Simulation summary

## Sc2Mn3Ir (space group C2/m)
r²SCAN results
remark: the magnetic order is undecided
magnetic moment: 2.34 μB per formula unit

## Li2ScAl (space group Fm-3m)
PBE results
magnetic moment: 0.00 μB per formula unit

## Fe2Al5Si5 (space group Cmcm)
PBE results
magnetic moment: 0.00 μB per formula unit

## honeycomb Na₂IrO₃
r2SCANh results
magnetic moment: 1.00 μB per formula unit

## Cs3BiF6 (space group R-3)
r²SCAN results
magnetic moment: 0.00 μB per formula unit

## Cr1 N2 Ta1 (space group P6₃/mmc)
r²SCAN results
magnetic moment: 0.00 μB per formula unit

## F3 Ga1 V1 (space group Pm3̄m)
HSE06 results
magnetic moment: 0.00 μB per formula unit

## P4 S12 (space group P1)
r2SCAN+D4 results
magnetic moment: 0.00 μB per formula unit

## Hf3 Te2 (space group I4/mmm)
r²SCAN results
magnetic moment: 0.00 μB per formula unit

## Co4 Fe1 Zr1 (space group F4̄3m)
PBEsol results
magnetic moment: 7.49 μB per formula unit

## As6 Na1 Rb6 Y1 Zr2 (space group Ibam)
r²SCAN results
magnetic moment: 0.00 μB per formula unit

## Fe1 Ir1 O4 (space group I4₁md)
r2SCAN+U results
magnetic moment: 0.00 μB per formula unit